MoBr3 in P63/mcm by r²SCAN+U+rVV10 => calculated smallest valence-to-conduction band separation at the same k-point 3.32 eV
LaMoBO6 in P21 by r²SCAN => E_hull 1 meV/atom, cohesive energy 6.47 eV atom⁻¹, ρ_calc 4.90 g/cm^3
CaPd2Sn in R-3m by r²SCAN => lowest optical phonon frequency at Γ (imaginary shown as negative) 75.01 1/cm
iron monoboride in Cmcm, orthorhombic by r²SCAN => Fe-projected mean phonon frequency 248 1/cm, B-projected mean phonon frequency 582 1/cm
Zr3TiN in C2/m, (110) surface, ending in half a plane of N over Ti by r²SCAN => work function Φ 3.89 eV
PuNBr in P4/nmm, tetragonal by r²SCAN+rVV10 => ab-plane hole mass 3.6 m_0, effective hole mass along the crystallographic c axis 20 m_0
Ti3ZnAl2 in P4/mmm, tetragonal by r²SCAN => stiffness coefficient c11 223 GPa, stiffness coefficient c12 44.1 GPa, stiffness coefficient c13 86.7 GPa, stiffness coefficient c33 179 GPa, stiffness coefficient c44 117 GPa, stiffness coefficient c66 44.8 GPa
Tm2Pd2Pb in P4/mbm by r²SCAN => bare conduction-electron plasma energy Ep 4.59 eV, minimum Drude plasma frequency over polarization directions 3.83 eV, first (lowest) plasmon energy 13.41 eV, LSPR quality factor −ε′/ε″ (λ = 633 nm) 0.05, solar absorptance αs (opaque) 40 %, daylight transmission at 10 nm thickness 25 %